DFT results

B2 TiZn (space group Pm-3m)
functional: PW91
unit cell volume: 30.96 Å³
number of atoms in the cell: 2

GaBNP (space group R3m)
functional: PBE+D3(BJ)
unit cell volume (hexagonal axes): 141.0 Å³
number of atoms in the cell: 12
volume per atom: 11.75 Å³

hexagonal CsVCl3 (space group P63/mmc)
functional: PBEsol
remark: not the ground state
unit cell volume (Z = 2): 257.7 Å³

ordered Ga$_{0.5}$In$_{0.5}$Sb (space group Ima2, #46)
functional: PBEsol
unit cell volume (32 atoms): 1010 Å³